Simulation summary

formula	symmetry	functional	result
NiGaTeO6	P-31c	r2SCAN+U	electron effective mass mn* (density of states) 6.6 m_0; 300 K effective density of conduction-band states NC 4.2e+20 per cm³; energy of the next same-spin conduction band above the lowest conduction band 0.00 eV; effective mass of holes 2.0 m_0; density-of-states mass md* for holes 2.6 m_0; NV (300 K) 1e+20 per cm³
RbErSeS	R3m	r2SCAN+rVV10	electron effective mass mn* (density of states) 1.3 m_0; 300 K effective density of conduction-band states NC 3.8e+19 per cm³; gap to the next-higher conduction band 2.52 eV; effective mass of holes 0.78 m_0; density-of-states mass md* for holes 1.6 m_0; NV (300 K) 5.2e+19 per cm³
ordered RbYSe1.5S0.5	P3m1	r2SCAN+rVV10	electron effective mass mn* (density of states) 1.4 m_0; 300 K effective density of conduction-band states NC 4e+19 per cm³; gap to the next-higher conduction band 0.21 eV; effective mass of holes 0.87 m_0; density-of-states mass md* for holes 2.1 m_0; NV (300 K) 7.8e+19 per cm³
TlIn2AcBr6	R3	r2SCAN+rVV10	electron effective mass mn* (density of states) 4.9 m_0; 300 K effective density of conduction-band states NC 2.7e+20 per cm³; gap to the next-higher conduction band 0.20 eV; effective mass of holes 2.0 m_0; density-of-states mass md* for holes 1.7 m_0; NV (300 K) 5.4e+19 per cm³
LaZn3As3	P63/mmc	r2SCAN meta-GGA	electron effective mass mn* (density of states) 1.2 m_0; 300 K effective density of conduction-band states NC 3.2e+19 per cm³; gap to the next-higher conduction band 0.04 eV; effective mass of holes 0.49 m_0; density-of-states mass md* for holes 0.82 m_0; NV (300 K) 1.9e+19 per cm³
Fe2ScF9	P-3m1	r2SCAN+U	electron effective mass mn* (density of states) 36 m_0; 300 K effective density of conduction-band states NC 5.4e+21 per cm³; energy of the next same-spin conduction band above the lowest conduction band 0.00 eV; effective mass of holes 2.9 m_0; density-of-states mass md* for holes 9.3 m_0; NV (300 K) 7.2e+20 per cm³
NaIn3Cr2Cl9	C2/m	r2SCAN+U+rVV10	electron effective mass mn* (density of states) 0.79 m_0; 300 K effective density of conduction-band states NC 1.8e+19 per cm³; energy of the next same-spin conduction band above the lowest conduction band 0.14 eV; opposite-spin CB edge relative to the overall CB minimum 2.14 eV; effective mass of holes 1.4 m_0; density-of-states mass md* for holes 1.1 m_0
Tm2GeI2	R-3m	r2SCAN+rVV10	electron effective mass mn* (density of states) 1.8 m_0; 300 K effective density of conduction-band states NC 6.2e+19 per cm³; gap to the next-higher conduction band 2.46 eV; effective mass of holes 0.82 m_0; density-of-states mass md* for holes 1.8 m_0; NV (300 K) 6.1e+19 per cm³
Ag2MgF4	I4/mmm	r2SCAN meta-GGA	electron effective mass mn* (density of states) 0.50 m_0; 300 K effective density of conduction-band states NC 8.8e+18 per cm³; gap to the next-higher conduction band 4.03 eV; effective mass of holes 6.9 m_0; density-of-states mass md* for holes 21 m_0; NV (300 K) 2.5e+21 per cm³
HgC2NH2I2	P-1	r2SCAN+rVV10	electron effective mass mn* (density of states) 5.4 m_0; 300 K effective density of conduction-band states NC 3.1e+20 per cm³; gap to the next-higher conduction band 0.23 eV; effective mass of holes 2.1 m_0; density-of-states mass md* for holes 2.5 m_0; NV (300 K) 1e+20 per cm³
Rb2TcI2Cl4	I4/mmm	r2SCAN+rVV10	electron effective mass mn* (density of states) 14 m_0; 300 K effective density of conduction-band states NC 1.3e+21 per cm³; energy of the next same-spin conduction band above the lowest conduction band 0.00 eV; effective mass of holes 1.5 m_0; density-of-states mass md* for holes 3.0 m_0; NV (300 K) 1.3e+20 per cm³
MnFeV4O12	C2	r2SCAN+U	electron effective mass mn* (density of states) 4.7 m_0; 300 K effective density of conduction-band states NC 2.6e+20 per cm³; energy of the next same-spin conduction band above the lowest conduction band 0.00 eV; opposite-spin CB edge relative to the overall CB minimum 0.08 eV; effective mass of holes 24 m_0; density-of-states mass md* for holes 12 m_0
CsCuAuBr6	P1	r2SCAN+rVV10	electron effective mass mn* (density of states) 9.5 m_0; 300 K effective density of conduction-band states NC 7.4e+20 per cm³; energy of the next same-spin conduction band above the lowest conduction band 0.33 eV; opposite-spin CB edge relative to the overall CB minimum 0.37 eV; effective mass of holes 5.4 m_0; density-of-states mass md* for holes 5.5 m_0
YbBiGeO5	Pbca	r2SCAN meta-GGA	electron effective mass mn* (density of states) 31 m_0; 300 K effective density of conduction-band states NC 4.3e+21 per cm³; energy of the next same-spin conduction band above the lowest conduction band 0.00 eV; effective mass of holes 33 m_0; density-of-states mass md* for holes 14 m_0; NV (300 K) 1.4e+21 per cm³
CaGaAlSe4	P4/nbm	r2SCAN+rVV10	electron effective mass mn* (density of states) 0.37 m_0; 300 K effective density of conduction-band states NC 5.6e+18 per cm³; gap to the next-higher conduction band 0.70 eV; effective mass of holes 0.72 m_0; density-of-states mass md* for holes 2.1 m_0; NV (300 K) 7.7e+19 per cm³
Li6ZnBr8	Fm-3m	r2SCAN meta-GGA	electron effective mass mn* (density of states) 0.44 m_0; 300 K effective density of conduction-band states NC 7.2e+18 per cm³; gap to the next-higher conduction band 2.13 eV; effective mass of holes 3.3 m_0; density-of-states mass md* for holes 11 m_0; NV (300 K) 9.6e+20 per cm³